Calculated properties

With DFT-r2SCAN, we obtain for VPd2Cu in P4/mmm a conventional cell volume (Z = 1) of 54.31 Å³. Calculations on K4Na2PAs in P-6m2 with DFT-PBEsol yield a conventional cell volume of 246.0 Å³ and a number of formula units Z of 1. With DFT-PBE, we obtain for Zr4AlPb in P-6m2 a conventional cell volume of 133.3 Å³, a number of atoms in the cell of 6 and a volume per atom of 22.22 Å³. With DFT-PBEsol, we obtain for NaCa4Ta3O12 in Im-3m a conventional cell volume (Z = 2) of 513.9 Å³.